DFT results

| crystal | theory | remark | result |
|---|---|---|---|
| glassy Si25.4Zn11.9O62.7 | r2SCAN+rVV10 | a learned potential made the glass; this method failed its lab check; its conductivities tend to be low | Allen-Feldman thermal conductivity (600 K) 0.845 W/(m K) |
| glassy La22.2Ti13Si1.9O63 | r2SCAN+rVV10 | a learned potential made the glass; this method failed its lab check; its conductivities tend to be low | Allen-Feldman thermal conductivity (600 K) 0.881 W/(m K) |
| glassy Ta23.6Si3.6La2.7O70.1 | r2SCAN+rVV10 | a learned potential made the glass; this method failed its lab check; its conductivities tend to be low | Allen-Feldman thermal conductivity (600 K) 0.770 W/(m K) |
| glassy Sn23.7Hf9.7O66.7 | r2SCAN+rVV10 | a learned potential made the glass; this method failed its lab check; its conductivities tend to be low | Allen-Feldman thermal conductivity (100 K) 0.417 W/(m K); Allen-Feldman thermal conductivity (150 K) 0.566 W/(m K); Allen-Feldman thermal conductivity (200 K) 0.675 W/(m K); Allen-Feldman thermal conductivity (250 K) 0.754 W/(m K); Allen-Feldman thermal conductivity (400 K) 0.881 W/(m K); Allen-Feldman thermal conductivity (500 K) 0.920 W/(m K) |